Au₂ZnSiTe₄ (I-4, tetragonal) / hybrid DFT (HSE06) / total spin moment per formula unit 0.00 μB
protoenstatite (MgSiO₃) / SCAN / net moment 0.00 μB/formula unit
Nb₂TiEuN₄ (P-3m1, trigonal) / hybrid DFT (HSE06) / net magnetic moment 7.06 μB per formula unit
CoCuPt2NiAl5 (Amm2) / HSE12 (remark: another spin order may be lower) / net moment per formula unit 1.55 μB
ReMgSrBaO₆ (F-43m, cubic) / PW91 (remark: another spin order may be lower) / magnetic moment 0.97 μB/formula unit
Al₄Au₃Rh₃Fe₂ (I4/mmm, tetragonal) / DFT (r2SCAN) (remark: another spin order may be lower) / net magnetic moment 6.81 μB per formula unit
Pd₇Fe (I4/mmm, tetragonal) / DFT (LDA) / magnetic moment 0.00 μB/formula unit
ScNbSe4 (P-3m1) / r2SCAN+rVV10 / net magnetic moment per f.u. 0.00 Bohr magnetons